Computed values

formula & symmetry & case & functional & result \\
\hline
NbVO4 & I41md & - & r2SCAN+U & hull distance 5 meV/atom; calculated density 5.19 g cm⁻³ \\
InAl4Sb5 & Cm & on the lattice of GaAl4Sb5 & DFT (PBEsol) & lowest optical phonon frequency at Γ (imaginary shown as negative) 38.18 1/cm \\
cubic perovskite BaVO3 & - & - & PBEsol+DMFT at 600 K, paramagnetic & mass enhancement m*/m from DFT+DMFT 1.70; linear specific-heat coefficient γ (DMFT, per f.u.) 8.8 mJ/(mol K²); largest equal-time local moment ⟨m_z²⟩^(1/2) from dynamical mean-field theory (DMFT) 1.60 Bohr magnetons; largest persistent on-site moment along one axis in the paramagnetic DMFT solution 0.45 Bohr magnetons; paramagnetic bandgap Eg calculated with DMFT 0.0 eV \\
ordered Mg0.75Cd0.25Se & P-43m & substitutional Na on the Cd site (Na_Cd) & the study of a defect (r2SCAN+rVV10, against HSE06's band edges, with one trapped carrier's self-interaction removed) & E_form (mid-gap Fermi level, growth conditions favoring the defect) 0.65 eV \\